Computed values

[r²SCAN] RuRhBaO6 [P312]: mean phonon frequency = 350 cm-1, Debye temperature of the mean phonon frequency = 671 K, widest phonon gap = 68 cm-1, zero point energy = 65.0 meV/atom, isochoric specific heat at 298 K = 0.393 J/(g K)